First-principles data

Q: What does TASK give for ordered Sn0.125Ge0.75Si0.125 [Amm2, no. 38]?
A: The calculated direct band gap is 0.167 eV.

Q: What does r2SCAN give for CaRh2Ga2 [I4/mmm, no. 139]?
A: The interband imaginary permittivity ε″ at 0.5 eV is 29, the interband imaginary permittivity ε″ at 0.75 eV is 33, the interband imaginary permittivity ε″ at 1 eV is 69, the interband imaginary permittivity ε″ at 1.25 eV is 32, the interband imaginary permittivity ε″ at 1.5 eV is 24 and the interband imaginary permittivity ε″ at 2 eV is 18.

Task: estimate the r²SCAN+rVV10 result for Hf0.74Al0.18La0.08O1.87 glass (remark: a learned potential made the glass).
Answer: harmonic specific heat at 500 K 0.357 J g⁻¹ K⁻¹ and harmonic specific heat at 600 K 0.369 J g⁻¹ K⁻¹

Q: What does r2SCAN give for Nb2MoSb [Ama2]?
A: The minimum Nb–Mo interatomic distance is 2.59 Å, the Nb–Nb nearest-neighbor distance is 2.61 Å and the minimum Nb–Sb interatomic distance is 2.90 Å.

Experimentally, unstrained CdTe (zinc blende, F-43m) has a band gap of 1.5 eV.
Task: estimate the HSE06 result for zinc-blende cadmium(II) telluride (ε_[110] = -0.8%, uniaxial).
Answer: calculated energy band gap 1.48 eV

Task: estimate the HSE06 on a learned potential's paths result for interstitial Mg (Mg_i) diffusion in zincblende magnesium telluride (ion charge: 2, path: the easiest).
Answer: migration energy 0.78 eV

Task: estimate the r2SCAN result for PbTa4O11 [R32, no. 155].
Answer: Psp 0.0 μC/cm²

Task: estimate the r2SCAN result for ZrPdAl [P-62c, no. 190] (remark: metallic, and in good metals electrons carry most of the heat).
Answer: ratio of bulk modulus to shear modulus 2.37, longitudinal elastic wave velocity (vl) 5.69 km s⁻¹, shear wave velocity 2.96 km s⁻¹, average speed of sound 3.31 km s⁻¹, Debye temperature 379 K and minimal lattice thermal conductivity (k_min) 0.95 W m-1 K-1

Task: estimate the r²SCAN+U result for silver cobaltite [P63/mmc, no. 194].
Answer: CBM effective mass 0.68 m0

Q: What does r2SCAN give for Pd8AgBi2 [Immm, no. 71]?
A: The interband imaginary permittivity ε″ at 0.5 eV is 76, the interband imaginary permittivity ε″ at 0.75 eV is 44, the interband imaginary permittivity ε″ at 1 eV is 36, the interband imaginary permittivity ε″ at 1.25 eV is 37, the interband imaginary permittivity ε″ at 1.5 eV is 33 and the interband imaginary permittivity ε″ at 2 eV is 19.

Q: What does r²SCAN+rVV10 give for MnGe2Te4 [R-3m]?
A: The stiffness matrix element C11 is 85.6 GPa, the stiffness matrix element C12 is 25.4 GPa, the stiffness matrix element C13 is 17.1 GPa, the stiffness matrix element C33 is 43.7 GPa, the stiffness matrix element C44 is 12.3 GPa and the stiffness matrix element C14 is -1.2 GPa.

Task: estimate the r²SCAN with HSE06 band edges result for P-site As (As_P) in BaSi2P2 [P42mc, no. 105] (in the growth regime where the defect forms most readily).
Answer: defect formation energy E^f for a mid-gap Fermi level 0.10 eV